DFT results

| Formula | Space group | Case | Method | Remark | Result |
|---|---|---|---|---|---|
| Zr<sub>3</sub>Cu<sub>4</sub>Si<sub>2</sub> | P-62m, No. 189 | - | DFT-r2SCAN | - | vibrational free energy (50 K) 37 meV/atom; vibrational free energy (100 K) 35 meV/atom; vibrational free energy (200 K) 20 meV/atom; vibrational free energy (298 K) -5 meV/atom; vibrational free energy (600 K) -125 meV/atom; vibrational free energy (1000 K) -342 meV/atom |
| Yb<sub>5</sub>Ni<sub>4</sub>Ge<sub>10</sub> | P4/mbm, No. 127 | - | DFT-r2SCAN | - | states at the Fermi level per eV per atom of its element (Yb 5d) 0.36; states at the Fermi level per eV per atom of its element (Yb 4f) 1.42; states at the Fermi level per eV per atom of its element (Ni 3d) 0.41; states at the Fermi level per eV per atom of its element (Ge 4s) 0.045; states at the Fermi level per eV per atom of its element (Ge 4p) 0.28 |
| cesium hexafluoroantimonate | R-3, No. 148 | holes in the valence band | HSE06+SOC | The holes are so heavy that they may hop rather than move in bands, which the calculation assumes | Seebeck coefficient at 300 K (doping 1e+18 per cm³) 852 μV/K; Seebeck coefficient at 300 K (doping 1e+19 per cm³) 654 μV/K; Seebeck coefficient at 300 K (doping 1e+20 per cm³) 456 μV/K; Seebeck coefficient at 300 K (doping 1e+21 per cm³) 256 μV/K |
| CsGaBr<sub>3</sub> | P2<sub>1</sub>/c, No. 14 | - | r2SCAN+rVV10 | - | energy above hull 0.0 meV/atom; cohesive energy 3.07 eV/atom; density 3.98 g/cm³ |
| NaAmW<sub>2</sub>O<sub>8</sub> | I-4, No. 82 | - | DFT-HSE06 | - | calculated least direct gap 3.59 eV |
| LaHfNO<sub>2</sub> | Imma, No. 74 | pressure: 2.5 GPa | DFT-r2SCAN | - | lattice constant a 5.700 Å; lattice constant b 8.294 Å; lattice constant c 5.757 Å; density 8.868 g/cm³; mean distance to the nearest neighbour 2.137 Å |
| Na<sub>4</sub>CoO<sub>4</sub> | P-1, No. 2 | - | DFT-HSE06 | - | calculated least direct gap 3.26 eV |
| Na<sub>3</sub>H<sub>2</sub>F | C2/c, No. 15 | - | DFT-r2SCAN | - | electron mass (at 8° from the normal to the bc plane) 0.53 m_e; electron mass (along b) 0.60 m_e; electron mass (at 8° from c) 0.77 m_e |
| Ga<sub>7</sub>GeO<sub>12</sub> | R-3, No. 148 | - | DFT-r2SCAN | - | bulk modulus 201 GPa |
| Ca<sub>2</sub>MgCu<sub>3</sub> | P6<sub>3</sub>/mmc, No. 194 | - | DFT-r2SCAN | - | field gradient Vzz (Ca) 0.45 ×10²¹ V/m²; field gradient's asymmetry (Ca) 0.00; quadrupole coupling size (Ca) 0.440 MHz; highest NQR line (Ca) 0.094 MHz; field gradient Vzz (Mg) -0.60 ×10²¹ V/m²; field gradient's asymmetry (Mg) 0.00 |
| GaSCl | Pmn2<sub>1</sub>, No. 31 | temp. 600 K | r2SCAN+rVV10 | - | lattice thermal conductivity (a) 2.8 W/(m K) |
| CsRbCoBr<sub>4</sub> | P2<sub>1</sub>/m, No. 11 | - | DFT-HSE06 | - | sizes of the largest moments within atomic spheres (Co) 2.59 μB |
| dimolybdenum nitride | P-31m, No. 162 | - | DFT-PBEsol | without LO-TO splitting | highest zone-center phonon frequency 626 cm⁻¹ |
| HfGeTe<sub>4</sub> | Cmc2<sub>1</sub>, No. 36 | - | r2SCAN+rVV10 shifted to the HSE06 gap | - | refractive index at 589 nm (along a) 4.28; refractive index at 589 nm (along b) 3.79; refractive index at 589 nm (along c) 4.71 |
| Ba<sub>2</sub>Ga<sub>6</sub>O<sub>11</sub> | Pnnm, No. 58 | - | DFT-r2SCAN | - | formation energy -2.37 eV per atom |
| Sr3C | Cmme | on the lattice of Ba3C | r2SCAN+SOC | - | density of states within about 0.2 eV of the Fermi level 1.060 states/eV per atom |